compound & space group & method & result \\
\hline
Sr4SbAsO & I4mm & r2SCAN + spin-orbit coupling & intrinsic Seebeck coefficient at 900 K with DOS scattering -673 μV K⁻¹ \\
Ba2Ca2P2Se & I4/mmm, tetragonal & HSE06 + spin-orbit coupling & intrinsic Seebeck coefficient at 600 K with DOS scattering -707 μV K⁻¹; intrinsic Seebeck coefficient at 900 K with DOS scattering -488 μV K⁻¹ \\